HSE06+D3(BJ) run on C₁₆H₆Cl₂N₄ (P2₁/c, No. 14) (remark: doubtful) finished: directionally averaged hole effective mass (harmonic mean) = 3.900 m0
RS-DDH run on SnHf₂SSe₅ (P3m1, No. 156), +2.4% uniaxial strain along [11-20], other dimensions held finished: calculated lowest direct bandgap = 1.788 eV